BaSr₄SnS₆ in #12; LDA; volume per atom 26.4 A^3/atom
Nb₅Mo₄Ru in #123; r2SCAN; real part of the dielectric constant at a wavelength of 633 nm -6.8; ε″(633 nm) 27
MgPd₂Pt₅ in #139; r2SCAN; G-modulus 77.8 GPa; elastic modulus (E) 208 GPa; ν 0.34; volumetric mass density 16.7 g/cm³; incompressibility K 216 GPa; Ranganathan–Ostoja-Starzewski anisotropy index 0.49
a-HfO₂–crystalline Au₃Mo interface, with 2 O/nm² at the interface; r2SCAN with HSE06 band edges (remark: a learned potential made the glass; doubtful); Schottky barrier to the valence band 2.711 eV
Co₃ZnN in #221; r2SCAN; G-modulus 110 GPa; elastic modulus (E) 282 GPa; ν 0.28; volumetric mass density 8.27 g/cm³; incompressibility K 218 GPa; Ranganathan–Ostoja-Starzewski anisotropy index 0.29
LiMg₂AlO₄ in #65; r2SCAN; volume per atom 8.7 A^3/atom
C₇H₅LaO₇S in #2; r2SCAN+rVV10; distance to the convex hull 159 meV/atom; E_coh 5.47 eV/atom; volumetric mass density 2.70 g/cm³
NiPdB in #43; r2SCAN; incompressibility 214 GPa
BaSr₇MnTi₇O₂₄ in #160; r2SCAN+U; magnitude of the Mn quadrupole coupling constant 0.806 MHz; highest Mn NQR frequency 0.242 MHz
TaO₂ in #88, at 600 K; r2SCAN; phononic part of the thermal conductivity for heat flow along the crystallographic a axis 3.9 W m⁻¹ K⁻¹; lattice contribution to the b-axis thermal conductivity 3.9 W m⁻¹ K⁻¹; c-axis phonon thermal conductivity kph 5.6 W m⁻¹ K⁻¹
RbCu₂VS₄ in #40, substitutional silicon on the vanadium site (Si_V); r2SCAN with HSE06 band edges (remark: further charges may be stable); (-/0) thermodynamic transition level above the valence band edge 0.80 eV; (-/0) thermodynamic transition level below the conduction band edge 1.35 eV
ScRhCuGa in #216; r2SCAN; reflectivity (450 nm) 40 %; reflectivity (550 nm) 39 %; reflectivity (633 nm) 50 %; reflectivity (650 nm) 51 %